When PtCu (P4mm) is calculated with r²SCAN+SOC, the volume is 13.4 Å³ per atom.
We ran r²SCAN on orthorhombic Zr4N5 (No. 63) and found that its volume is 12.3 Å³ per atom.